Simulation summary

[DFT (PBEsol)] CrTi₄N₄ (I4/m), (001)-plane biaxial strain: +1.2%: V/N = 10.0 Å3/atom